{"compound": "rhombohedral lutetium iridium oxide (Lu6IrO12)", "space_group": "#148", "method": "r2SCAN", "average linear coefficient of thermal expansion (CTE) at 100 K [ppm/°C]": 3.9, "average linear coefficient of thermal expansion (CTE) at 200 K [ppm/°C]": 6.5, "average linear coefficient of thermal expansion (CTE) at 300 K [ppm/°C]": 7.8, "average linear coefficient of thermal expansion (CTE) at 400 K [ppm/°C]": 8.4, "average linear coefficient of thermal expansion (CTE) at 500 K [ppm/°C]": 8.8, "average linear coefficient of thermal expansion (CTE) at 700 K [ppm/°C]": 9.1}
{"compound": "LiNbO3-type magnesium titanium trioxide", "space_group": "#161", "method": "r2SCAN", "average linear coefficient of thermal expansion (CTE) at 1000 K [ppm/°C]": 10.0, "average linear coefficient of thermal expansion (CTE) at 1300 K [ppm/°C]": 10.1}
{"compound": "hexagonal Sc-Al compound Sc2Al", "space_group": "#194", "method": "r2SCAN", "average linear coefficient of thermal expansion (CTE) at 1000 K [ppm/°C]": 11.5}